Within AFQMC on cohesion (against r2SCAN), MgAg2GeTe4 (I-42m) is found to have a correction by AFQMC to the cohesive energy of 0.05 eV per atom.